First-principles data

* BaSi2 (barium disilicide) in #164, with the lattice vectors of CaSi2: DFT-PBEsol phonon-induced electrical resistivity parallel to the basal plane at 300 K 17.54 μΩ cm, 300 K lattice-scattering resistivity along c 35.77 μΩ cm, dimensionless electron–phonon coupling λel-ph 0.423, electron mean free path at 300 K 8.655 nm
* Sr2MgP2 in #72: LAK enthalpy of formation -1.16 eV/atom
* Li2AgSi in #216: r2SCAN+rVV10 D_calc 4.39 g cm⁻³, signed distance to the hull of all other phases (positive above) 21 meV per atom, cohesive energy 3.05 eV/atom, total DOS at the Fermi energy 0.26 per eV per atom
* brucite-type cobalt hydroxide, double counting: following, kelvin: 600: PBEsol+DMFT at 600 K, paramagnetic charge gap of the paramagnetic DMFT solution 4.0 eV, largest screened local moment along one axis from paramagnetic DMFT 2.9 μ_B, maximum instantaneous local moment along a single axis (DMFT) 2.90 μ_B
* Ta3Si in #223, with the lattice vectors of V3Si: DFT-PBEsol (remark: without LO-TO splitting) maximum zone-center phonon frequency (no LO-TO splitting) 436 1/cm
* LuAlF6 in #201: DFT (r2SCAN) static dielectric constant κ 5.3
* Ge7C3 in #44: DFT (r2SCAN) (remark: doubtful: it includes the strain energy of another functional's geometry) enthalpy of formation 0.45 eV/atom
* Ba2MgPdH6 in Fm-3m: hybrid DFT (HSE06) calculated minimum direct band gap 0.93 eV, D_calc 5.08 g cm⁻³, signed distance to the hull of all other phases (positive above) 103 meV per atom
* Li2TmTl5 in #123, compare: mixture: DFT-PBEsol (remark: 4f levels left out) V0 (PBEsol) 22.73 Å^3/atom, PBEsol formation energy -0.234 eV/atom
* ordered In0.5Ga0.25Al0.25N in #156, (11-20)-plane biaxial strain: +1.5%: SCAN strain energy 5.554 meV per atom, mean biaxial stress (tension positive) 4.697 GPa
* Zn3SiAs2Se2 in #115: hybrid DFT (HSE06) mean atomic volume 22.4 Å^3/atom
* RbSnTeCl in Pmn21: hybrid DFT (HSE06) mean atomic volume 36.0 Å^3/atom